Simulation summary

compound  symmetry  case  functional  remark  result
Lu2O3  Ia-3  -  optB86b-vdW  -  C33 236 GPa; C44 78.4 GPa; C66 78.4 GPa
Pb2Si3  C2/m  -  PBEsol  -  cell volume per atom 26.7 Å³/atom
Ag₂ZnI₄ (silver zinc iodide)  P4̄2m  -  PET-MAD-S 1.6 (machine-learned potential)  -  frequency of the lowest Γ-point optical mode (negative values denote imaginary frequencies) 26.20 cm^-1
a-Si₀.₉₄Al₀.₀₆OxNy (N/(N+O) = 0.13)  -  -  r²SCAN+rVV10  a learned potential made the glass  harmonic specific heat at 100 K 0.242 J/(g K); harmonic specific heat at 150 K 0.395 J/(g K); harmonic specific heat at 200 K 0.525 J/(g K); harmonic specific heat at 250 K 0.635 J/(g K); harmonic specific heat at 300 K 0.729 J/(g K); harmonic specific heat at 400 K 0.872 J/(g K)
Ag₄SnP₁₀  R3m  -  r2SCAN  -  Ag c-axis RMS displacement at 298 K 0.102 Å; root mean square atomic displacement (Ag, ⊥ c, 298 K) 0.113 Å; Sn c-axis RMS displacement at 298 K 0.095 Å; root mean square atomic displacement (Sn, ⊥ c, 298 K) 0.096 Å; P c-axis RMS displacement at 298 K 0.088 Å; root mean square atomic displacement (P, ⊥ c, 298 K) 0.088 Å
Al₄CO₄ (aluminium tetraoxycarbide)  Cmc2₁  -  r²SCAN+rVV10  -  calculated bandgap 4.27 eV
KPuMo2O8  P-3m1  -  r2SCAN  -  Pu magnetic moment 4.33 Bohr magnetons
Ag₂ZrCl₆  R3̄  (0001)-oriented surface, 11.7 Å thick  r2SCAN  -  surface energy 0.03 J/m2
Ba₃BeN₂O  P4/mmm  -  PBEsol  -  C13 43.87 GPa; C33 149.8 GPa; C44 5.91 GPa; VRH Poisson's ratio 0.371
SnGe₂SiO₈  Immm  -  TPSS  -  calculated lowest direct bandgap 2.273 eV
Hf₄InC₂Bi  P6̄m2  fixed Hf₄InC₂Sb cell  r2SCAN  -  R(589 nm) 48.98 %; optical constant n at 589 nm 2.642; 589 nm extinction coefficient 2.729; optical constant n at 193 nm 1.714; 193 nm extinction coefficient 2.219
YZnAl  P6₃/mmc  -  r2SCAN  -  EFG tensor eigenvalue Vzz for Al 2.24 ×10²¹ V/m²; EFG asymmetry parameter η at the Al site 0.00; magnitude of the Al quadrupole coupling constant 7.94 MHz; highest Al NQR frequency 2.38 MHz
monoclinic zirconium oxide  P2₁/c  (Cl_O + Y_Zr) complex  r2SCAN  the host may rearrange around Cl_O–Y_Zr(+2); the host may rearrange around Cl_O(+3)  Eb (Cl_O••• + Y_Zr′ -> (Cl_O–Y_Zr)••, energy cost of separating the pair) 0.84 eV
Ho₂CoIn₈  P4/mmm  (1 0 1)-oriented surface, outermost layer a half layer of In, subsurface In and Ho  r2SCAN  4f moments left out  site-projected magnetic moment of the outermost Co atoms 1.30 Bohr magnetons
HfNbFe3Rh  R3m  double counting: fixed, bands: r2scan, kelvin: 600  r²SCAN+DMFT at 600 K with a fixed double counting  -  proportion of states on the magnetic ions at the poorer edge of the DMFT band gap, defined as 0 if the gap is absent or set by a broad band 0.00 %
Ba₂Cu₃S₅  Cmmm  biaxial ε∥ = +3%, (001) plane  PET-MAD-S 1.6 (machine-learned potential)  -  frequency of the lowest Γ-point optical mode (negative values denote imaginary frequencies) 38.98 cm^-1